HgZnO2 (space group R-3m) by DFT-HSE06 (remark: or more) -> least vertical distance from the electrons' band to the next, near its edge, in HSE06 3 eV